DFT (r2SCAN) run on Zn2BaGe2 (Fmmm, no. 69) finished: conventional cell volume (Z = 4) = 432.1 Å³
PET-OMat-S (machine-learned potential) run on Cd4SbAsBr2 (I-4, no. 82) finished: unit cell volume (Z = 2) = 559.0 Å³
PBE+D3 run on ZnTe (P63mc) finished: unit cell volume = 231.0 Å³, number of atoms in the cell = 8, volume per atom = 28.87 Å³
r2SCAN+rVV10 run on Ta3AlC2 (P63/mmc) finished: conventional cell volume = 157.6 Å³, number of atoms in the cell = 12
DFT (r2SCAN) run on Cs2HfWB2O9 (C2221) finished: unit cell volume (Z = 4) = 1111 Å³
DFT-PBE run on gallium phosphide (P6_3/mmc, no. 194) finished: cell volume (4 atoms) = 69.42 Å³
PET-OMAD-S (machine-learned potential) run on Li2ZnAsS4 (I-42m) finished: cell volume V (Z = 2) = 321.5 Å³, volume per atom = 20.09 Å³
r2SCAN+D3(BJ) run on AlInSb2 (P3m1, no. 156) finished: unit-cell volume = 126.4 Å³, number of formula units Z = 1, volume per atom = 31.60 Å³
PBE+U run on Al9Rh3Gd2 (Cmcm, no. 63) finished: volume of the conventional unit cell = 950.9 Å³, number of atoms in the cell = 56
r2SCAN+SOC run on rock-salt SnSe (Fm-3m) finished: unit cell volume = 216.7 Å³, number of formula units Z = 4, volume per atom = 27.08 Å³
r2SCANh run on Ga15TiSn7IrO40 (P1) finished: unit cell volume = 760.3 Å³, number of formula units Z = 1, volume per atom = 11.88 Å³
DFT (r2SCAN) run on ZnIrNi2 (Cm, no. 8) finished: unit cell volume (Z = 2) = 97.04 Å³
DFT (r2SCAN) run on ZrCu3NiGa (R3m) finished: unit cell volume (hexagonal axes, Z = 3) = 241.6 Å³
DFT (r2SCAN) run on GaHg2AuTe4 (I-4, no. 82) finished: conventional cell volume (16 atoms) = 523.4 Å³
revTPSS run on Heusler GaFeCo2 finished: unit cell volume = 179.2 Å³, number of formula units Z = 4
DFT-PBEsol run on Pd6NiCr (P4/mmm, no. 123) (remark: not the ground state; doubtful) finished: cell volume = 110.7 Å³, number of atoms in the cell = 8
DFT (r2SCAN) run on Pd7MgSb2As2 (C2/m, no. 12) finished: volume of the unit cell = 457.0 Å³, number of atoms in the cell = 24, volume per atom = 19.04 Å³
r2SCAN+rVV10 run on KNaGa2Te4 (C2/c) finished: unit cell volume = 2104 Å³, number of atoms in the cell = 64
DFT (LDA) run on disilicon dinitride oxide (Cmc2_1, no. 36) finished: unit-cell volume = 232.3 Å³, number of formula units Z = 4, volume per atom = 11.62 Å³
r2SCAN+rVV10 run on Mo2SeTe3 (P3m1) finished: unit-cell volume = 145.9 Å³, number of formula units Z = 1
SCAN run on NaCl-type cesium chloride finished: volume of the unit cell (Z = 4) = 336.4 Å³
DFT-PBEsol run on CuPd (R-3m, no. 166) finished: volume of the conventional unit cell (hexagonal axes, Z = 3) = 78.70 Å³
r2SCAN+rVV10 run on Li3VSe2S2 (Cmm2) finished: volume of the conventional unit cell (Z = 2) = 425.9 Å³
DFT (r2SCAN) run on tristrontium silicate (I4/mcm, no. 140) finished: cell volume (36 atoms) = 510.1 Å³, volume per atom = 14.17 Å³
DFT (r2SCAN) run on Hf2Pd8P (Immm) finished: cell volume (Z = 2) = 348.5 Å³
r2SCAN+rVV10 run on CaSb2Te4 (R-3m, no. 166) finished: volume of the unit cell (hexagonal axes) = 691.3 Å³, number of formula units Z = 3
DFT-PBE run on YSc2In2N5 (I4mm) finished: unit cell volume = 257.3 Å³, number of formula units Z = 2, volume per atom = 12.87 Å³
DFT-PBEsol run on tolovkite (IrSbS) finished: conventional cell volume = 218.6 Å³, number of atoms in the cell = 12
DFT (r2SCAN) run on Pt8La2P (Amm2, no. 38) finished: unit cell volume = 410.1 Å³, number of atoms in the cell = 22, volume per atom = 18.64 Å³
SG4 run on CdPtW (P4/nmm, no. 129) finished: conventional cell volume (Z = 2) = 99.54 Å³
HISS run on In3MgBa2 (Cm, no. 8) finished: unit-cell volume (Z = 2) = 395.4 Å³, volume per atom = 32.95 Å³
revTPSS run on cesium hexafluorohafnate (P-3m1, no. 164) finished: volume of the conventional unit cell (9 atoms) = 185.0 Å³